Compound	Symmetry	System	Theory	Result	experimental value
HP-potassium triborate (KB3O5)	C2/c	-	r²SCAN	heat capacity at constant volume (50 K) 18.0 J/(mol K); heat capacity at constant volume (100 K) 44.1 J/(mol K); heat capacity at constant volume (200 K) 85.5 J/(mol K); heat capacity at constant volume (298 K) 119.7 J/(mol K); heat capacity at constant volume (600 K) 179.1 J/(mol K); heat capacity at constant volume (1000 K) 205.2 J/(mol K)	K2B6O10 (phase not stated): heat capacity = 261.92 J/(mol K) (single crystal, 298.15 K, from enthalpy measurements)
ZrNi4Zn8	I4/mmm	-	r²SCAN	hull distance 10 meV per atom; cohesion energy 3.04 eV atom⁻¹; density of states at the Fermi energy 0.53 per eV per atom; band value of the electronic specific heat coefficient 16.2 mJ/(mol K²); volumetric mass density 8.16 g/cc	-
TaPd5	Cmmm	-	r²SCAN	hull distance 0.0 meV per atom; cohesion energy 5.14 eV atom⁻¹; density of states at the Fermi energy 0.47 per eV per atom; band value of the electronic specific heat coefficient 6.72 mJ/(mol K²); volumetric mass density 13.01 g/cc; formation energy with SOC -0.400 eV atom⁻¹	-
Ag2MnInS4	I-4	-	r²SCAN	hull distance 45 meV per atom; cohesion energy 3.45 eV atom⁻¹; density of states at the Fermi energy 0.44 per eV per atom; band value of the electronic specific heat coefficient 8.32 mJ/(mol K²); volumetric mass density 4.62 g/cc	-
ScCoSb	P63mc	-	r²SCAN	hull distance 120 meV per atom; cohesion energy 4.39 eV atom⁻¹; density of states at the Fermi energy 0.41 per eV per atom; band value of the electronic specific heat coefficient 2.88 mJ/(mol K²); volumetric mass density 6.87 g/cc; formation energy with SOC -0.625 eV atom⁻¹	-
weberite-type Ag2NiCrF7	-	-	r2SCAN+U	heat capacity at constant volume (50 K) 63 J/(mol K); heat capacity at constant volume (100 K) 129 J/(mol K); heat capacity at constant volume (200 K) 205 J/(mol K); heat capacity at constant volume (298 K) 235 J/(mol K); heat capacity at constant volume (600 K) 263 J/(mol K); heat capacity at constant volume (1000 K) 271 J/(mol K)	-
Mo2VSe2Te4	P3m1	biaxially strained by +1% in the (0001) plane	PBEsol+DMFT	linear specific heat coefficient γ 24.723 mJ/(mol K²)	-
Si7C5	P31m	-	PBEsol	ε∞ (isotropic average) 9.319; mean linear thermal expansivity at 300 K 2.487 10⁻⁶/K; Grüneisen parameter at 300 K 0.635; CP(T = 300 K) 183.6 J/(mol K); entropy (298.15 K) 129.7 J/(mol K); long-wavelength refractive index n∞ averaged over polarisation directions 3.053	-
ZnC6H2O4N2·2H2O	P-1	-	r2SCAN+rVV10	S_vib at 50 K 21 J/(mol K); S_vib at 100 K 69 J/(mol K); S_vib at 200 K 164 J/(mol K); S_vib at 298 K 248 J/(mol K); S_vib at 600 K 458 J/(mol K); S_vib at 1000 K 659 J/(mol K)	-
LaPd2Bi	P63/mmc	-	r²SCAN	hull distance 85 meV per atom; cohesion energy 4.40 eV atom⁻¹; density of states at the Fermi energy 0.44 per eV per atom; band value of the electronic specific heat coefficient 4.16 mJ/(mol K²); volumetric mass density 10.13 g/cc; formation energy with SOC -0.770 eV atom⁻¹	-
La7Pt2In2	Imm2	-	r²SCAN	hull distance 80 meV per atom; cohesion energy 4.66 eV atom⁻¹; density of states at the Fermi energy 1.02 per eV per atom; band value of the electronic specific heat coefficient 26.4 mJ/(mol K²); volumetric mass density 7.42 g/cc; formation energy with SOC -0.680 eV atom⁻¹	-
Mg2SiGeAs4	I-4	-	PET-OMAD-S (machine-learned potential)	mean linear thermal expansivity at 300 K 2.934 10⁻⁶/K; Grüneisen parameter at 300 K 0.318; CP(T = 300 K) 181.76 J/(mol K); entropy (298.15 K) 253.68 J/(mol K)	-
In5P2As3	I-4m2	-	r²SCAN	lowest zone-center optical phonon frequency (negative if imaginary) 45.98 1/cm; mean linear thermal expansivity at 300 K 4.604 10⁻⁶/K; Grüneisen parameter at 300 K 0.587; CP(T = 300 K) 233.6 J/(mol K); entropy (298.15 K) 363.8 J/(mol K)	-
MnVS3	P21/m	-	r²SCAN	hull distance 39 meV per atom; cohesion energy 4.39 eV atom⁻¹; density of states at the Fermi energy 0.34 per eV per atom; band value of the electronic specific heat coefficient 3.95 mJ/(mol K²); volumetric mass density 3.82 g/cc	-
AlCrV2O8	P-1	-	a learned potential, harmonic, on a structure that the potential relaxed and DFT didn't	edge ratio ν_high/ν_low of the lowest-lying vibrational band gap predicted by an ML potential (1 for a gapless spectrum) 1.01; ZPE (MLIP) 82.5 meV per atom; S_vib (298 K, MLIP) 174 J/(mol K)	-
SrCo2In5	Immm	-	r²SCAN	hull distance 134 meV per atom; cohesion energy 3.03 eV atom⁻¹; density of states at the Fermi energy 0.29 per eV per atom; band value of the electronic specific heat coefficient 5.36 mJ/(mol K²); volumetric mass density 7.12 g/cc	-